First-principles data

We ran DFT-r2SCAN on potassium tetrachloroplatinate(II) (K2PtCl4) in No. 123 and found that its net moment is 0.00 μB per formula unit.
We ran SCAN on MgFeO2 in R-3m (remark: another spin order may be lower) and found that its net moment per formula unit is 4.0 μB.
When manganese ditelluride (MnTe2) in No. 205 is calculated with DFT-PBE (remark: other calculations of this phase find no net moment), the magnetic moment is 3.14 μB per formula unit.
When Na4LiAgBi2 in No. 187 is calculated with DFT-r2SCAN, the net magnetic moment is 0.00 μB per formula unit.
When Fe3Pt2Co5 in No. 123 is calculated with DFT-r2SCAN (remark: another spin order may be lower), the net magnetic moment is 18.70 μB per formula unit.
When Ti2CrGa2 in No. 127 is calculated with DFT-PBEsol (remark: another spin order may be lower), the magnetic moment per formula unit is 1.17 μB.
When Li2VSe2 in No. 42 is calculated with PW91 (remark: another spin order may be lower), the net magnetic moment per formula unit is 3.00 μB.
When Na2Mn2AsP in No. 99 is calculated with DFT-PBEsol (remark: not the ground state), the net moment is 3.04 μB per formula unit.
When NaAlSnSe4 in No. 82 is calculated with DFT-HSE06, the total spin moment per formula unit is 0.00 μB.
We ran r²SCAN+rVV10 on Mg3FeO4(OH) in P-3m1 and found that its net magnetic moment is 0.00 μB/formula unit.
We ran DFT-r2SCAN on Ti2VSnB4 in No. 187 and found that its magnetic moment per formula unit is 0.00 μB.
When LaYCo4 in No. 160 is calculated with DFT-r2SCAN, the magnetic moment is 0.00 μB per formula unit.
We ran DFT-r2SCAN on LiY12Co6 in No. 204 (remark: the magnetic order is undecided) and found that its total spin moment is 0.16 μB/formula unit.
When Be16SnSi15As32 in No. 82 is calculated with r²SCANh, the magnetic moment per formula unit is 0.00 μB.
We ran DFT-r2SCAN on Lu3Ga2Al3O12 garnet and found that its magnetic moment per formula unit is 0.00 μB.
When InGeSbO6 in No. 149 is calculated with r²SCAN+rVV10, the total spin moment is 0.00 μB/formula unit.